{"compound": "CoPt3", "space_group": "P4/mmm", "method": "WC", "theoretical band gap Eg [eV]": 0.00}
{"compound": "orthorhombic Ca3Au2Si3", "space_group": "Cmcm", "method": "r²SCAN", "absorptive part ε2 of the interband dielectric function averaged from 800 to 2500 nm": 17}
{"compound": "α-SrCN2", "system": "Va_N center, growth environment most conducive to this defect, lattice site 4c (0.42, 0.25, 0.32)", "method": "r2SCAN with HSE06 band edges", "formation energy at the VBM for charge state +1 [eV]": -2.14, "formation energy at the VBM for charge state 0 [eV]": 1.44, "formation energy at the VBM for charge state -1 [eV]": 5.89, "formation energy at the VBM for charge state -2 [eV]": 11.13}
{"compound": "orthorhombic AgC6F5", "space_group": "Cmcm", "system": "mobile electrons", "method": "HSE06+SOC", "peak thermoelectric power factor per relaxation time at room temperature [×10¹⁰ W/(m K² s)]": 24, "peak thermoelectric power factor per relaxation time at 600 K [×10¹⁰ W/(m K² s)]": 38, "peak thermoelectric power factor per relaxation time at 900 K [×10¹⁰ W/(m K² s)]": 46}
{"compound": "elpasolite-type K2LiFeF6", "system": "Cl_F center, 1-in-24 replacement", "method": "GGA-PBEsol", "net μ_spin per cell [Bohr magnetons]": 20, "largest on-site spin moment [Bohr magnetons]": 4.027}
{"compound": "monoclinic Ca2MgWO6", "space_group": "P21/c", "system": "Va_Mg center, growth conditions most conducive to defect formation", "method": "r2SCAN with HSE06 band edges", "remark": "further charges may be stable", "defect formation energy E^f for a mid-gap Fermi level [eV]": 2.09}
{"compound": "LaMoF6", "space_group": "C2/m", "method": "r2SCAN+U", "theoretical band gap Eg [eV]": 3.87}
{"compound": "monoclinic AsTeSe3", "space_group": "P21/m", "system": "mobile electrons", "method": "r2SCAN+SOC", "remark": "The undoped crystal's own electrons and holes change the coefficient by 10 μV/K or more up to 10²¹ per cm³ at 300 K, up to 10²¹ at 600 K and up to 10²¹ at 900 K, and the second set's often at heavier doping and lower temperature too. Those values, of which some even have their sign reversed, hang on the overlap, and on giving electrons and holes the same relaxation time. r2SCAN can close a real gap. HSE06 gives these bands no gap", "Seebeck coefficient S at T = 900 K and doping concentration 1e+18 cm⁻³ [μV K⁻¹]": 2, "Seebeck coefficient S at T = 900 K and doping concentration 1e+19 cm⁻³ [μV K⁻¹]": 2, "Seebeck coefficient S at T = 900 K and doping concentration 1e+20 cm⁻³ [μV K⁻¹]": 2, "Seebeck coefficient S at T = 900 K and doping concentration 1e+21 cm⁻³ [μV K⁻¹]": 4}
{"compound": "tetragonal CrMg2AuN", "space_group": "P4/mmm", "method": "PET-OMat-S (machine-learned potential)", "remark": "not the ground state", "ΔHf [eV per atom]": -0.46}
{"compound": "LaNb3O9", "space_group": "P21/m", "system": "(001) surface", "method": "r²SCAN", "E_surf [J m-2]": 0.71}
{"compound": "MnNi0.75Pd0.25", "space_group": "P4/mmm", "system": "disordered solid solution", "method": "r²SCAN", "alloy mixing energy E_mix [meV per atom]": 43.1, "Ω (regular solution model) [eV per shared site]": 0.460, "net spin magnetic moment per atom [Bohr magnetons per atom]": 0.00, "mass density [g/cm^3]": 8.25, "excess volume relative to Vegard's law [%]": -3.1}
{"compound": "trigonal Mo3S3Se2Te", "space_group": "P3m1", "method": "r2SCAN+rVV10", "mass density [g/cm^3]": 6.169, "mean nearest-neighbor separation [Å]": 2.494, "unit-cell parameter a [Å]": 3.298, "c [Å]": 19.14, "avg. NN distance at the Mo site (6 neighbors) [Å]": 2.515}